DFT results

formula & space group & case & functional & AMSET electron mobility along the second-best axis at 300 K [cm² V⁻¹ s⁻¹] & fraction of electron scattering due to polar phonons in the pure crystal at 300 K [%] & electron POP scattering rate at 300 K (undoped crystal) [per ps] & AMSET-calculated mobility at 300 K for an electron concentration of 10¹⁹ cm⁻³ [cm² V⁻¹ s⁻¹] & electrical conductivity at an electron concentration of 10¹⁹ cm⁻³ and 300 K (AMSET) [S/cm] & AMSET power factor at 300 K and optimal electron doping along the most favourable axis [μW/(cm K²)] \\
\hline
Ga2SiTe & I-42d & temperature: 300, carriers: electrons, doping: 19 & r2SCAN & 342 & 82 & 14.7 & 153 & 245 & 65.0 \\
Ca6SnO8 & Fm-3m & temperature: 300, carriers: electrons, doping: 19 & r2SCAN & 103 & 100 & 39.8 & 85 & 136 & 3.5 \\